WB2 [No. 166], species: O2 by r²SCAN → energy given off on taking up O2 8.02 eV per molecule, mass that the first step takes up as O2 11.7 %